1. Cd<sub>2</sub>Zn<sub>3</sub>O<sub>5</sub> (space group Pna2<sub>1</sub>): r2SCAN meta-GGA net moment 0.00 μB per formula unit
2. orthorhombic barium dichloride: r2SCAN meta-GGA net moment 0.00 μB per formula unit
3. Zr<sub>8</sub>H<sub>9</sub> (space group Fm-3m): r2SCAN meta-GGA net moment 0.00 μB per formula unit
4. Rb<sub>2</sub>NbOBr<sub>5</sub> (space group I4mm): r2SCAN meta-GGA net moment 0.00 μB per formula unit
5. FeS2O6F2 (space group P1): r2SCAN+U net moment 0.00 μB per formula unit
6. Mn<sub>13</sub>Fe<sub>3</sub> (space group Amm2): r2SCAN meta-GGA net moment 5.84 μB per formula unit
7. DyAgCu<sub>4</sub> (space group F-43m): DFT (PBEsol) (remark: other calculations of this phase find no net moment) net moment 4.86 μB per formula unit
8. TiFeO3 (space group R3c): DFT (PBE) (remark: other calculations of this phase find no net moment) net moment 4.0 μB per formula unit
9. NaMgF<sub>3</sub> (sodium magnesium trifluoride) (space group Pm-3m): HSE06 hybrid DFT net moment 0.00 μB per formula unit
10. CsNaCrCl<sub>6</sub> (space group P312): r2SCAN meta-GGA (remark: another spin order may be lower) net moment 2.00 μB per formula unit
11. Tl3PrTe4 (space group R-3m): r2SCAN meta-GGA (remark: 4f moments left out) net moment 0.00 μB per formula unit
12. Zn2Te3O8 (space group C2/c): HSEsol net moment 0.00 μB per formula unit
13. Ba2Sc2O5 (space group P4/mmm): r2SCAN meta-GGA net moment 0.00 μB per formula unit
14. PbVS3 (space group P63/mmc): DFT-LDA net moment 0.39 μB per formula unit
15. LaPaB<sub>8</sub> (space group P4<sub>2</sub>/mnm): DFT (PBEsol) net moment 0.00 μB per formula unit
16. Ra<sub>2</sub>LaOsO<sub>6</sub> (space group Fm-3m): r2SCAN meta-GGA (remark: not the ground state) net moment 3.0 μB per formula unit